- Rb$_4$B$_6$Sb$_{11}$ (No. 196), temperature: 300: Boltzmann equation in r²SCAN average frequency-normalised phonon broadening at room temperature at the r2SCAN level 3.7 %